1. D024 HfPd3 (P63/mmc): DFT (r2SCAN) conventional cell volume 252.4 Å³, number of atoms in the cell 16, volume per atom 15.77 Å³
2. BN (F-43m): TPSS conventional cell volume 47.65 Å³, number of atoms in the cell 8, volume per atom 5.956 Å³
3. trigonal NbMoN2 (P-3m1): DFT (PBE) conventional cell volume 41.79 Å³, number of atoms in the cell 4
4. Sn2PbSi (I-42d): r2SCAN+SOC conventional cell volume (16 atoms) 514.6 Å³, volume per atom 32.16 Å³